Computed values

CuMn₅(PO₄)₄ (space group P2₁) by r2SCAN+U => elastic constant (C11) 168 GPa, elastic constant (C12) 46.6 GPa, elastic constant (C13) 56.2 GPa, elastic constant (C22) 95.6 GPa, elastic constant (C23) 47.4 GPa, elastic constant (C33) 112 GPa
BaPtO₃ (space group P6₃mc), 600 K by r²SCAN => frequency below which heat is carried in 100 nm grains (50%) 168 cm-1, frequency below which heat is carried in 100 nm grains (90%) 317 cm-1
Fr₂MnTe₂ (space group Ibam) by HSE06 => calculated band gap 2.71 eV
CsLi₆BiO₆ (space group R-3m) by r²SCAN => energy above hull 0.0 meV/atom, cohesive energy 3.92 eV/atom, density 5.11 g/cm³, formation energy with spin-orbit coupling -1.778 eV/atom
Li₂ScIrO₆ (space group P2₁/c) by r²SCAN => mean Bader basin volume (Li) 3.2 Å³, mean Bader basin volume (Sc) 8.3 Å³, mean Bader basin volume (Ir) 10.0 Å³, mean Bader basin volume (O) 12.9 Å³
TiNiRuAl (space group F-43m) by r²SCAN => site moments (Ti) 0.10 μB, site moments (Ni) 0.50 μB, site moments (Ru) 0.18 μB
Sn₂TiTe₆ (space group C2/m) by vdW-DF2 => lowest optical phonon at the zone centre (negative if imaginary) 23.71 cm⁻¹
ScHf₃Ni₁₂ (space group P4/mmm) by r²SCAN => nearest neighbours (Hf–Ni) 2.58 Å, nearest neighbours (Sc–Ni) 2.60 Å